Calculated properties

[DFT-r2SCAN] cubic Cs₃SeO₄H (space group P-43m, #215): directional harmonic mean hole mass ⟨1/m_h*⟩⁻¹ = 0.655 m_e
[SCAN] rhombohedral Be₂Cd₃Se₂Te₃ (space group R3m, #160): directional harmonic mean hole mass ⟨1/m_h*⟩⁻¹ = 0.287 m_e
[DFT-HSE06] NaCaLuH6 (space group P-6), +1.6% biaxial strain in the (11-20) plane, other dimensions held (remark: doubtful): directional harmonic mean hole mass ⟨1/m_h*⟩⁻¹ = 1.208 m_e
[DFT-r2SCAN] orthorhombic Rb₂PdF₃Cl (space group Amm2, #38) (remark: doubtful): directional harmonic mean hole mass ⟨1/m_h*⟩⁻¹ = 2.155 m_e
[DFT-PBEsol] orthorhombic SrH₂F₄ (space group Fddd, #70), lattice fixed to that of CaH₂F₄ (remark: doubtful): directional harmonic mean hole mass ⟨1/m_h*⟩⁻¹ = 5.205 m_e
[r2SCAN+D3(BJ)] SnPt4S10 (space group C2/m): directional harmonic mean hole mass ⟨1/m_h*⟩⁻¹ = 1.479 m_e
[DFT (LDA)] trigonal LaAgCdP₂ (space group P3m1, #156): directional harmonic mean hole mass ⟨1/m_h*⟩⁻¹ = 0.171 m_e
[rSCAN] Mg2C3 (space group Pnnm), +2% biaxial strain in the (001) plane, other dimensions held (remark: doubtful): directional harmonic mean hole mass ⟨1/m_h*⟩⁻¹ = 1.243 m_e